{"compound": "InGa6Sb5As2", "space_group": "R3m", "system": "+3% (0001) biaxial strain, out-of-plane dimension fixed", "method": "DFT-r2SCAN", "average nearest-neighbor distance ⟨dNN⟩ [angstrom]": 2.623, "d_min(In–first shell) [angstrom]": 2.697, "longest center-to-vertex distance in the In coordination polyhedron [angstrom]": 2.862}
{"compound": "tantalum nitride(110) slab", "space_group": "I4_1md", "system": "5.1 Å thick", "method": "DFT-HSE06", "average nearest-neighbor distance ⟨dNN⟩ [angstrom]": 2.100, "z_max − z_min of the slab's atomic positions [angstrom]": 4.055, "minimum atomic pair distance r_min [angstrom]": 2.070}
{"compound": "tin selenide", "space_group": "P2_1/m", "system": "two-dimensional crystal, 2L", "method": "r2SCAN+rVV10", "average nearest-neighbor distance ⟨dNN⟩ [angstrom]": 2.720, "thickness d from the bottommost to the topmost atom [angstrom]": 8.721, "mean interlayer spacing ⟨d⟩ [angstrom]": 5.761}
{"compound": "Y2Ni3MnGe4", "space_group": "P-4m2", "system": "-2.4% biaxial strain in the (001) plane, other dimensions held", "method": "DFT-r2SCAN", "average nearest-neighbor distance ⟨dNN⟩ [angstrom]": 2.482, "d_min(Y–first shell) [angstrom]": 3.010, "longest center-to-vertex distance in the Y coordination polyhedron [angstrom]": 3.244}
{"compound": "InSiS3", "system": "two-dimensional crystal", "method": "DFT-HSE06", "average nearest-neighbor distance ⟨dNN⟩ [angstrom]": 2.239, "thickness d from the bottommost to the topmost atom [angstrom]": 3.344, "unit-cell edge length a [angstrom]": 6.212, "mean nearest-neighbour distance of S [angstrom]": 2.132}
{"compound": "W8Hg", "space_group": "I4/mmm", "system": "keeping the Ta8Hg lattice", "method": "DFT-r2SCAN", "average nearest-neighbor distance ⟨dNN⟩ [angstrom]": 2.782, "average nearest-neighbor distance at the 14-coordinate W site [angstrom]": 3.057}
{"compound": "Ti2PdZn(100) slab", "space_group": "I4/mmm", "system": "7.7 Å thick", "method": "DFT-r2SCAN", "average nearest-neighbor distance ⟨dNN⟩ [angstrom]": 2.681, "z_max − z_min of the slab's atomic positions [angstrom]": 5.923, "minimum atomic pair distance r_min [angstrom]": 2.666}
{"compound": "VNiPd", "space_group": "Pmmn", "system": "on the lattice of NbNiPd", "method": "DFT-r2SCAN", "average nearest-neighbor distance ⟨dNN⟩ [angstrom]": 2.604, "average nearest-neighbor distance at the 12-coordinate V site [angstrom]": 2.724}
{"compound": "Au2PbSb", "space_group": "P4/mmm", "system": "on the lattice of Au2SnSb", "method": "DFT-r2SCAN", "average nearest-neighbor distance ⟨dNN⟩ [angstrom]": 2.848, "average nearest-neighbor distance at the 6-coordinate Pb site [angstrom]": 2.849}
{"compound": "cadmium silicon phosphide", "space_group": "I-42d", "system": "+1.5% (001) biaxial strain, out-of-plane dimension fixed", "method": "DFT-HSE06", "average nearest-neighbor distance ⟨dNN⟩ [angstrom]": 2.356, "d_min(Cd–first shell) [angstrom]": 2.601, "longest center-to-vertex distance in the Cd coordination polyhedron [angstrom]": 2.601}
{"compound": "NaAgCdSe2(11-20) slab", "space_group": "P3m1", "system": "4.3 Å thick", "method": "DFT-PBEsol", "average nearest-neighbor distance ⟨dNN⟩ [angstrom]": 2.592, "z_max − z_min of the slab's atomic positions [angstrom]": 3.201, "minimum atomic pair distance r_min [angstrom]": 2.485}
{"compound": "Ti5Nb4Al", "space_group": "P4/mmm", "system": "on the lattice of Ti5W4Al", "method": "DFT-r2SCAN", "average nearest-neighbor distance ⟨dNN⟩ [angstrom]": 2.736, "average nearest-neighbor distance at the 14-coordinate Nb site [angstrom]": 2.935}
{"compound": "SrMg2PtCd", "space_group": "I4mm", "system": "keeping the SrMg2PtIn lattice", "method": "DFT-r2SCAN", "average nearest-neighbor distance ⟨dNN⟩ [angstrom]": 2.840, "average nearest-neighbor distance at the 5-coordinate Cd site [angstrom]": 2.957}
{"compound": "Au3GaSb2", "space_group": "I4/mmm", "system": "keeping the Au3InSb2 lattice", "method": "DFT-r2SCAN", "average nearest-neighbor distance ⟨dNN⟩ [angstrom]": 2.767, "average nearest-neighbor distance at the 6-coordinate Ga site [angstrom]": 2.859}
{"compound": "Hf2CSn(11-20) slab", "space_group": "R3m", "system": "4.9 Å thick", "method": "DFT-r2SCAN", "average nearest-neighbor distance ⟨dNN⟩ [angstrom]": 2.347, "z_max − z_min of the slab's atomic positions [angstrom]": 3.234, "minimum atomic pair distance r_min [angstrom]": 2.100}
{"compound": "TiMoAs2", "space_group": "Pmc2_1", "system": "+2% strain along the [001] axis, no transverse cell relaxation", "method": "DFT-r2SCAN", "average nearest-neighbor distance ⟨dNN⟩ [angstrom]": 2.523, "d_min(Ti–first shell) [angstrom]": 2.515, "longest center-to-vertex distance in the Ti coordination polyhedron [angstrom]": 2.961}